Mn2GaGe (I4mm) was studied in DFT-PBEsol, where its formation energy from the elements equals -0.19 eV per atom.